With r2SCAN meta-GGA, we obtain for KNaMoO2F4 [P4/nmm] a ⟨q_Bader⟩(K) of 0.90 e, a ⟨q_Bader⟩(Na) of 0.91 e, a ⟨q_Bader⟩(Mo) of 2.99 e, a ⟨q_Bader⟩(O) of -1.00 e and a ⟨q_Bader⟩(F) of -0.70 e.

Calculations on p-type carriers in triclinic K2ZnSb(SH)S3 [P-1, #2] with r2SCAN + spin-orbit coupling yield a Seebeck coefficient S at T = 600 K and doping concentration 1e+18 cm⁻³ of 751 μV K⁻¹, a Seebeck coefficient S at T = 600 K and doping concentration 1e+19 cm⁻³ of 553 μV K⁻¹, a Seebeck coefficient S at T = 600 K and doping concentration 1e+20 cm⁻³ of 355 μV K⁻¹ and a Seebeck coefficient S at T = 600 K and doping concentration 1e+21 cm⁻³ of 158 μV K⁻¹.

With r2SCAN, at 300 K with vibrations, we obtain for tetragonal Cd3BeSe4 [I-42m, #121] a phonon-corrected volume V at 300 K from the r2SCAN meta-GGA of 25.54 A^3/atom.

Calculations on the point defect Mg_Cu in tetragonal CuAlS2 [P-4m2, #115] with HSE06 hybrid DFT (remark: further charges may be stable) yield a (1+/1-) level relative to the valence band maximum of 2.64 eV and a (1+/1-) level's depth below the conduction band minimum of 0.12 eV.

Calculations on Sc4SbI5 [C2/m] with GGA-PBEsol yield a crystal density of 5.24 g cm⁻³, a ΔE vs. competing phases of 69 meV atom⁻¹ and a D(E_F) of 0.49 per eV per atom.

Calculations on tetragonal Pd12Sn3Ge [P4/mmm, #123] with r2SCAN meta-GGA yield a V_zz(Ge) of -0.91 ×10²¹ V/m², an EFG asymmetry parameter η at the Ge site of 0.00, a Ge quadrupolar coupling magnitude of 4.31 MHz and a highest Ge NQR frequency of 0.718 MHz.

With r2SCAN meta-GGA, we obtain for ZnSc2O4 spinel a crystal density of 4.38 g cm⁻³, a ΔE vs. competing phases of 41 meV atom⁻¹ and a cohesive energy per atom of 6.17 eV atom⁻¹.

With r2SCAN meta-GGA, we obtain for tetragonal Mg4Pd15Zn [P4/mmm, #123] a V_zz(Zn) of -0.22 ×10²¹ V/m², an EFG asymmetry parameter η at the Zn site of 0.00, a Zn quadrupolar coupling magnitude of 0.662 MHz and a highest Zn NQR frequency of 0.199 MHz.

Calculations on Sr2Rh2Cu15 [R-3m] with r2SCAN meta-GGA yield a free-carrier plasma frequency of 3.34 eV, a root mean square (RMS) electron velocity on the Fermi surface of 3.48 ×10⁵ m/s, a ρ_0 × λ of 17.4 ×10⁻¹⁶ Ω m², a min. plasma freq. of 3.06 eV, a ħω_p (max) of 3.84 eV and a resistivity–mean free path product along the best axis of 13.8 ×10⁻¹⁶ Ω m².

With r2SCAN meta-GGA, we obtain for cubic Cs2Sr2(CO3)3 [I213, #199] a volume per atom of 15.9 A^3/atom.

With PET-OMAD-S (machine-learned potential), we obtain for SnPb2CdTe4 [P2/m] a polycrystalline shear modulus in the Voigt-Reuss-Hill approximation of 21.14 GPa, a polycrystalline Young's modulus (Hill) of 54.67 GPa, an ω_max(Γ) of the simulation cell of 115.1 cm-1, a ΔH_mix relative to Pb3CdTe4 (Cmmm) and Sn3CdTe4 (Cmmm) of -3.045 meV atom⁻¹, a Poisson's ratio (Hill) of 0.293 and a v_L (polycrystal) of 3.058 km s⁻¹.

Calculations on tetragonal CeCoSb2 [P4/nmm, #129] (-1.6% equibiaxial strain in (110)) with GGA-PBEsol yield a calculated band gap of 0.00 eV.

Calculations on rhombohedral Rb3K3MgBr8 [R-3m, #166] with HSE06 hybrid DFT yield a calculated E_g^dir of 5.32 eV, a bandgap calculated with spin–orbit coupling (SOC) of 5.16 eV and a calculated direct gap E_g,dir with spin-orbit coupling included of 5.16 eV.

With r2SCAN+rVV10, we obtain for wurtzite CdTe [P63mc, #186] (T = 300 K) a cubic anharmonicity of the forces at classical thermal amplitudes as a percentage of the harmonic term of 25, a percent of heat-carrying phonon scattering due to four-phonon processes of 36 and a percentage contribution of tunneling to thermal conductivity of 1.

Calculations on mobile electrons in rhombohedral Mg3N2 [R-3c, #167] with r2SCAN + spin-orbit coupling yield a Seebeck coefficient S at T = 900 K and doping concentration 1e+18 cm⁻³ of -439 μV K⁻¹, a Seebeck coefficient S at T = 900 K and doping concentration 1e+19 cm⁻³ of -246 μV K⁻¹ and a Seebeck coefficient S at T = 900 K and doping concentration 1e+20 cm⁻³ of -92 μV K⁻¹.

Calculations on tetragonal Ni3Zn [I4/mmm, #139] with r2SCAN meta-GGA yield a crystal density of 9.09 g cm⁻³, a ΔE vs. competing phases of 20 meV atom⁻¹, a cohesive energy per atom of 3.96 eV atom⁻¹ and a D(E_F) of 0.78 per eV per atom.

With r2SCAN meta-GGA, we obtain for the (110) surface of Tm2Cu2In [P4/mbm] (ending in Cu over Tm2Cu2) a WF of 4.22 eV.

Calculations on the (112) surface of tetragonal ZrNbFe4Sn2 [P4/mmm, #123] with r2SCAN+rVV10 yield a WF of 4.46 eV.

Calculations on K2La4Al3Nb2WO18 [P-3] with HSE06 hybrid DFT yield a maximum local moment m_max of 1.04 Bohr magnetons and a saturation magnetisation μ_0M_s of 0.00 T.

Calculations on holes in ZnAlAsS [R3m] with HSE06 + spin-orbit coupling yield a maximum PF/τ at 300 K of 6.4 ×10¹⁰ W/(m K² s), a maximum PF/τ at 600 K of 21 ×10¹⁰ W/(m K² s) and a maximum PF/τ at 900 K of 39 ×10¹⁰ W/(m K² s).

With r2SCAN+rVV10 with HSE06 band edges, we obtain for AgAlTe2(110) [I-42d]/PbSe(110) [Fm-3m] a hole barrier from the film into the substrate of -0.21 eV.

Calculations on tetragonal Sc2NiAu [P4/mmm, #123] with r2SCAN meta-GGA yield a bulk modulus of 116 GPa.

Calculations on tetragonal TiRh2Zn [P4/mmm, #123] with r2SCAN+rVV10 yield an enthalpy of formation of -0.81 eV atom⁻¹.

With r2SCAN with HSE06 band edges, we obtain for the point defect N_Se in tetragonal SrCuSeF [P4/nmm, #129] (growth conditions most conducive to defect formation) an energy of defect formation with the Fermi level at the gap centre of 3.72 eV.

Calculations on monoclinic Tl2Cu2ZrS4 [C2/m, #12] with r2SCAN meta-GGA yield a distance between the nearest copper and sulfur atoms of 2.29 angstrom, a distance between the nearest zirconium and sulfur atoms of 2.60 angstrom and a distance between the nearest thallium and sulfur atoms of 3.13 angstrom.

Calculations on Ti2WNi [Fm-3m] with r2SCAN meta-GGA yield a bulk modulus of 186 GPa.

With r2SCAN meta-GGA, we obtain for RbGdF4 [P4/mmm] a T_Curie of 0.13 K, a mean-field estimate of the ordering temperature of 0.34 K, a Curie–Weiss temperature of 0.34 K and a width of the magnon spectrum of 0.058 meV.

Calculations on the point defect Ti_La in orthorhombic La2TiO5 (4c lattice site at (0.1, 0.25, 0.22) in reduced coordinates) with r2SCAN with HSE06 band edges yield a ZPL energy for hole capture by the 0 charge state of 3.72 eV, a reorganisation energy λ for hole capture by a centre of charge 0 of 1.07 eV, a mean phonon energy E_ph for capture of a hole by the 0 charge state of 71 meV, a lower bound to the Huang-Rhys S factor for hole capture at a centre in charge state 0 of 15.0, a classical barrier height E_b for nonradiative h⁺ capture at q = 0 of 1.65 eV and an emission peak energy for radiative hole capture in charge state 0 of 2.65 eV.

Calculations on orthorhombic Hf3TlN [Cmcm, #63] with r2SCAN meta-GGA yield an enthalpy of formation of -0.85 eV atom⁻¹.

With SevenNet-l3i5 (machine-learned potential), we obtain for orthorhombic LaPdInGa2 [Imm2, #44] ((100)-plane biaxial strain: +4.5%, cell clamped out of plane) a strain-induced change in total energy of 42.84 meV atom⁻¹ and an average in-plane stress (tensile positive) of 6.166 GPa.

With r2SCAN meta-GGA, we obtain for orthorhombic ThCoGe [Cmcm, #63] a volume per atom of 19.9 A^3/atom.

Calculations on cubic Fr2KAlCl6 [Fm-3m, #225] with GGA-PBEsol yield an enthalpy of formation of -1.88 eV atom⁻¹.